DFT results

HSE06 hybrid DFT run on zirconium tungstate (space group No. 198) finished: bulk modulus = 100 GPa [expt.: bulk modulus = 72.5 GPa (cubic)]
r2SCAN meta-GGA run on InPd4Bi3 (space group No. 44) finished: bulk modulus = 100 GPa
r2SCAN meta-GGA run on HfAg2Zn9 (space group R-3m) finished: bulk modulus = 104 GPa
r2SCAN meta-GGA run on NbNiPd2 (space group Pmmn) finished: bulk modulus = 215 GPa
r2SCAN meta-GGA run on YCu2In (space group No. 194) finished: bulk modulus = 92 GPa
r2SCAN meta-GGA run on Ba2Zn3InAl4 (space group No. 115) finished: bulk modulus = 52 GPa
r2SCAN meta-GGA run on La3Al2Sn2 (space group No. 71) finished: bulk modulus = 60 GPa
r2SCAN meta-GGA run on MgHf4Zn (space group No. 123) finished: bulk modulus = 89 GPa
r2SCAN meta-GGA run on Ga2Ge2O7 (space group No. 14) finished: bulk modulus = 118 GPa
r2SCAN meta-GGA run on Ca2LaZn4Si4 (space group Immm) finished: bulk modulus = 74 GPa
r2SCAN meta-GGA run on KHgBr3 (space group Pm-3m) finished: bulk modulus = 28 GPa
r2SCAN meta-GGA run on Fe2NiB (space group No. 82) finished: bulk modulus = 216 GPa